First-principles data

| formula | symmetry | system | theory | remark | result |
|---|---|---|---|---|---|
| Fe2Ca2N3 | C2/m | -2.4% [010] uniaxial strain, lateral dimensions fixed | PBEsol+DMFT | - | Sommerfeld parameter γ 21.574 mJ/(mol K²) |
| IrKSe2 | R-3m | temperature: 300 | self-consistent phonons (a learned potential corrected by r2SCAN+rVV10, on DFT's structure as the potential relaxed it when warm) | - | vibrational free energy F_vib at room temperature (SCPH, r²SCAN-corrected ML potential) -24.6 meV atom⁻¹; SCPH vibrational entropy S_vib at room temperature (r2SCAN-corrected potential) 136.0 J/(mol K); dynamical stabilization temperature (SCPH, r2SCAN-corrected potential) 0.0 K; degree of anharmonicity σ at room temperature from SCPH with a machine-learned potential corrected to r2SCAN, neglecting zero-point vibrations 0.19 |
| CaAu4Ga2Sn | R-3m | - | r2SCAN | - | energy above the convex hull 84 meV atom⁻¹; atomisation energy per atom 3.45 eV/atom; DOS at E_F 0.28 per eV per atom; band-structure Sommerfeld coefficient γ_band 5.28 mJ/(mol K²); calculated density 10.87 g cm⁻³; ΔH_f (incl. SOC) -0.368 eV/atom |
| LiRuO2 | Pnnm | - | r2SCAN | - | energy above the convex hull 93 meV atom⁻¹; atomisation energy per atom 4.81 eV/atom; DOS at E_F 0.39 per eV per atom; band-structure Sommerfeld coefficient γ_band 3.64 mJ/(mol K²); calculated density 6.70 g cm⁻³ |
| chromium oxide hydroxide (CrO(OH)) | Pmn21 | - | r2SCAN+U | - | S_vib at 50 K 0.8 J/(mol K); S_vib at 100 K 5.2 J/(mol K); S_vib at 200 K 22.4 J/(mol K); S_vib at 298 K 41.2 J/(mol K); S_vib at 600 K 88.0 J/(mol K); S_vib at 1000 K 130.4 J/(mol K) |
| OsTi | R-3m | - | PET-OMAD-S (machine-learned potential) | - | direction-averaged CLTE at room temperature 6.980 ppm/K; thermodynamic Grüneisen parameter γ_th at room temperature 1.846; C_p at room temperature 46.34 J/(mol K); entropy at 298.15 K 57.60 J/(mol K) |
| Co5Ni | P-62m | - | r2SCAN | - | energy above the convex hull 23 meV atom⁻¹; atomisation energy per atom 4.71 eV/atom; DOS at E_F 0.84 per eV per atom; band-structure Sommerfeld coefficient γ_band 11.82 mJ/(mol K²); calculated density 9.23 g cm⁻³ |
| AlNbC | P4/nmm | (110) surface plane, 4.4 Å thick film | PBEsol+DMFT | - | Sommerfeld parameter γ 3.522 mJ/(mol K²) |
| PdNb3 | Cmmm | - | PBEsol+DMFT | - | Sommerfeld parameter γ 9.012 mJ/(mol K²) |
| Mn3FeB2 | Fmm2 | - | PBEsol+DMFT | - | Sommerfeld parameter γ 21.600 mJ/(mol K²) |
| ZnAl2Se4 | I-4 | - | r2SCAN | - | heat capacity at constant volume (50 K) 51.1 J/(mol K); heat capacity at constant volume (100 K) 100.1 J/(mol K); heat capacity at constant volume (200 K) 144.2 J/(mol K); heat capacity at constant volume (298 K) 158.9 J/(mol K); heat capacity at constant volume (600 K) 170.1 J/(mol K); heat capacity at constant volume (1000 K) 172.9 J/(mol K) |
| InCe3K4S8 | R-3m | - | r2SCAN+rVV10 | - | energy above the convex hull 39 meV atom⁻¹; atomisation energy per atom 4.61 eV/atom; DOS at E_F 0.31 per eV per atom; band-structure Sommerfeld coefficient γ_band 11.7 mJ/(mol K²); calculated density 3.65 g cm⁻³ |
| a-As41Ge29Te30 | - | - | r2SCAN+rVV10 | a learned potential made the glass | vibrational entropy at 300 K 4.99 k_B per atom; energy of zero-point motion 25.1 meV atom⁻¹ |
| WNb2Ta | P4/mmm | - | r2SCAN | - | energy above the convex hull 41 meV atom⁻¹; atomisation energy per atom 7.21 eV/atom; DOS at E_F 1.07 per eV per atom; band-structure Sommerfeld coefficient γ_band 10.08 mJ/(mol K²); calculated density 13.13 g cm⁻³; ΔH_f (incl. SOC) -0.006 eV/atom |
| Al3CuTi2 | P63/mmc | - | PBEsol+DMFT | - | Sommerfeld parameter γ 16.872 mJ/(mol K²) |
| CaSc3Pt4 | P4/mmm | - | r2SCAN | - | energy above the convex hull 0.0 meV atom⁻¹; atomisation energy per atom 5.85 eV/atom; DOS at E_F 0.49 per eV per atom; band-structure Sommerfeld coefficient γ_band 9.28 mJ/(mol K²); calculated density 10.68 g cm⁻³; ΔH_f (incl. SOC) -1.210 eV/atom |